r²SCAN run on monoclinic NbAg3I2F6 (C2/m) finished: magnitude of e²qQ/h at the I site = 347 MHz, highest I NQR frequency = 96.4 MHz